Calculated properties

tetragonal Ti$_4$FePt$_5$ (space group P4/mmm, #123) | r²SCAN | sizes of spin moments (with spin-orbit coupling, Ti): 0.55 μB | sizes of spin moments (with spin-orbit coupling, Fe): 3.00 μB | net spin moment (with spin-orbit coupling): 0.26 μB per formula unit
LN-type zinc tin trioxide(11$\bar{2}$0) surface | PBEsol | surface energy: 1.42 J/m2
cubic Sc$_3$SnN (space group Pm$\bar{3}$m, #221) | r²SCAN | formation energy: -1.29 eV/atom
tetragonal Ti$_2$V$_2$Co (space group I4/mmm, #139) | r²SCAN | states at the Fermi level: 1.08 per eV per atom
Li8GeO6 (space group P63cm) | r²SCAN | elastic constant (C11): 153 GPa | elastic constant (C12): 46.9 GPa | elastic constant (C13): 46.5 GPa | elastic constant (C33): 148 GPa | elastic constant (C44): 63.5 GPa
hexagonal LuCuSn (space group P6$_3$mc, #186) | r²SCAN | mean interband ε2 from 800 to 2500 nm: 10
mu-Mo$_6$Co$_7$, at 300 K | r²SCAN (remark: metallic, and in good metals electrons carry most of the heat; the lattice part leaves out scattering by electrons, so may be too high) | lattice thermal conductivity (a): 12 W/(m K) | lattice thermal conductivity (b): 12 W/(m K) | lattice thermal conductivity (c): 10 W/(m K)
Ti3AuGa2 (space group P4/mmm) | r²SCAN | states at the Fermi level: 0.71 per eV per atom
Mn2SiO4 (space group Pnma) | r2SCAN+U shifted to the HSE06 gap | onset of direct absorption at 1 per μm: 4.64 eV | computed onset above band gap: 0.85 eV | onset of direct absorption at 10 per μm: 5.99 eV | direct absorption at 589 nm: 0.00 per μm | efficiency of an ideal solar cell 0.5 μm thick by direct absorption: 0.0 %
monoclinic AgMo$_2$O$_7$ (space group P2$_1$, #4) | r2SCAN+U | volume: 16.1 Å³/atom
Sc2HfZn6 (space group P6/mmm) | PBEsol | volume: 16.4 Å³/atom
Tb7MnBr12 (space group R-3) | r2SCAN+rVV10 | nearest neighbours (Tb–Mn): 2.64 Å | nearest neighbours (Tb–Br): 2.82 Å
SrLaNiRuO6 (space group Pc) | r2SCAN+U | mean Bader charge (Sr): 1.63 e | mean Bader charge (La): 2.17 e | mean Bader charge (Ni): 1.37 e | mean Bader charge (Ru): 2.07 e | mean Bader charge (O): -1.21 e
tetragonal PbIn$_2$F$_4$ (space group I4/mmm, #139) | r2SCAN+rVV10 | energy above hull: 60 meV/atom | cohesive energy: 3.87 eV/atom | density: 6.61 g/cm³ | formation energy with spin-orbit coupling: -2.103 eV/atom
tetragonal Sc$_5$ZnGa$_4$ (space group P4/mmm, #123) | r²SCAN | formation energy: -0.60 eV/atom
GeS(100) (Pnma)/YI$_3$(0001) (R$\bar{3}$) interface | r2SCAN+rVV10 with HSE06 band edges | valence offset (film less substrate): 1.59 eV | conduction offset (film less substrate): -0.10 eV
rhombohedral Ra$_3$Mn$_2$RuO$_9$ (space group R3m, #160) | r2SCAN+U | mean electron effective mass: 41.00 m_e
monoclinic TiMn$_2$Pt$_8$ (space group C2/m, #12) | r²SCAN | field gradient Vzz (Ti): 1.04 ×10²¹ V/m² | field gradient's asymmetry (Ti): 0.53 | quadrupole coupling size (Ti): 6.21 MHz | highest NQR line (Ti): 1.29 MHz | field gradient Vzz (Mn): -1.40 ×10²¹ V/m² | field gradient's asymmetry (Mn): 0.77
Fm-3m Pd(110) on Pna21 MgGeN2(010) | r2SCAN+rVV10 (remark: this method failed a lab check: work of separation) | work of separation: 2.26 J/m²
tetragonal CsTl$_2$NbSe$_4$ (space group I$\bar{4}$2m, #121), on the lattice of RbTl2NbSe4 | PBEsol (remark: without LO-TO splitting) | highest zone-center phonon frequency: 315 cm-1
orthorhombic Sc$_2$SbTe (space group Pmmn, #59) | r2SCAN+D3(BJ)-ATM | density of states within about 0.2 eV of the Fermi level: 0.453 states/eV per atom
chalcopyrite BeSiAs$_2$ (space group I$\bar{4}$2d, #122) | r2SCAN + spin-orbit coupling | undoped conductivity over relaxation time (600 K): 5.1e-05 ×10¹⁸ per Ω m s | undoped conductivity over relaxation time (900 K): 0.0056 ×10¹⁸ per Ω m s
PbSe(100) (Fm$\bar{3}$m)/SnF$_4$(001) (I4/mmm) interface | r2SCAN+rVV10 with HSE06 band edges | valence offset (film less substrate): 5.66 eV | conduction offset (film less substrate): 0.426 eV
Cs(C2HO4)(C2H2O4)·2H2O (space group P-1) | r2SCAN+rVV10 | electron mass (along b): 2.0 m_e | electron mass (at 4° from a): 24 m_e
triclinic Na$_7$Al$_3$O$_8$ (space group P$\bar{1}$, #2) | HSE06 | computed least direct gap: 4.54 eV | computed band gap with spin-orbit coupling: 4.51 eV
BaB$_2$O$_4$(11$\bar{2}$0) (R3c)/Nd$_2$O$_2$Se(0001) (P$\bar{3}$m1) | r2SCAN+rVV10 | work of separation: 0.74 J/m² | shortest distance across: 2.44 Å | interface dipole: -1.68 eV
rhombohedral ordered FrMg$_{0.5}$Zn$_{1.5}$F$_6$ (space group R$\bar{3}$m, #166) | HSE06 | computed band gap: 0.00 eV
hexagonal ordered Zr$_{0.5}$Ti$_{1.5}$NbMn$_6$ (space group P$\bar{6}$2m, #189) | r²SCAN | largest atomic moment: 3.07 μB | magnetisation: 0.00 T | size of the spin polarisation at Fermi level: 0.00 %
Fm-3m LiF(100) on F-43m BN(110) | r2SCAN+rVV10 | work of separation: 0.432 J/m² | shortest distance across: 1.50 Å | interface dipole: -1.40 eV
rhombohedral niobium disulphide (NbS$_2$) (space group R$\bar{3}$m, #166), -0.5% biaxial strain in the (0001) plane | GFN1-xTB (tight binding) | lowest optical phonon at the zone centre (negative if imaginary): 163.3 cm⁻¹
tetragonal Sc$_9$ZrAl$_2$ (space group P4/mmm, #123), neutral Al on the Sc site (AlSc) (site 3 of 4), 24-atom cell | r²SCAN | density of states within about 0.4 eV of the Fermi level: 1.184 states/eV per atom
a-Mo$_{0.7}$N$_{0.3}$ | r²SCAN (remark: a learned potential made the glass; some cells are partly ordered; this method failed its lab check) | total thermal conductivity (600 K): 9.68 W/(m K)